Simulation summary

## zinc-blende InSb (space group F-43m)
PET-OMat-S+D3(BJ) (machine-learned potential) results
cell volume: 281.5 Å³
number of formula units Z: 4

## BeGeSi29N40 (space group P1)
r²SCAN results
cell volume: 732.0 Å³
number of atoms in the cell: 71

## CdSnGeZnO4 (space group Pm)
HSE results
cell volume: 119.0 Å³
number of formula units Z: 1

## scandium dioxide (space group P42/mnm)
HISS results
cell volume (Z = 2): 75.44 Å³

## In3Sc2La (space group P4/mmm)
r²SCAN results
cell volume (Z = 1): 150.1 Å³

## Si4GeSn3 (space group R3m)
HSE results
cell volume (hexagonal axes, 24 atoms): 613.1 Å³
volume per atom: 25.54 Å³

## cesium zirconium iodide (space group Fm-3m)
BLYP results
cell volume: 1880 Å³
number of formula units Z: 4
volume per atom: 52.23 Å³

## Cu3K2RbAsP (space group R3m)
MACE-MPA-0 (machine-learned potential) results
cell volume (hexagonal axes): 609.8 Å³
number of formula units Z: 3

## HfLa3Tl3S8 (space group R-3m)
r2SCAN+rVV10 results
cell volume (hexagonal axes, Z = 3): 1315 Å³
volume per atom: 29.22 Å³

## Cu2PdY3 (space group P4/mmm)
PET-MAD-S 1.6 (machine-learned potential) results
cell volume (6 atoms): 126.2 Å³

## Hf4GaAlC2 (space group P-6m2)
GGA-PBEsol results
cell volume: 128.7 Å³
number of formula units Z: 1

## V2Ga12Cd3O24 (space group P1)
r2SCAN+U results
cell volume (Z = 1): 456.7 Å³